formula & space group & method & remark & total spin moment [μB/formula unit] \\
\hline
tetragonal CdO$_{6}$SbW & P4$_{2}$nm, no. 102 & r²SCAN+U & - & 0.00 \\
cubic Ga$_{12}$Mn & Im$\bar{3}$, no. 204 & DFT (r2SCAN) & another spin order may be lower & 2.91 \\
trigonal BiH$_{3}$La$_{2}$ & P$\bar{3}$m1, no. 164 & r²SCANh & - & 0.00 \\
triclinic Al$_{3}$GeN$_{5}$Zn & P1, no. 1 & DFT (r2SCAN) & - & 0.00 \\
cubic Br$_{6}$Fr$_{2}$LiPu & Fm$\bar{3}$m, no. 225 & r²SCAN+U & - & 5.0 \\
Ba2NdIn & Fm-3m, cubic & DFT-PBE & another spin order may be lower & 4.39 \\
tetragonal SeTe & P4/nmm, no. 129 & DFT (r2SCAN) & - & 0.00 \\
CuPt-ordered AsIn$_{2}$Sb & - & DFT (r2SCAN) & - & 0.00 \\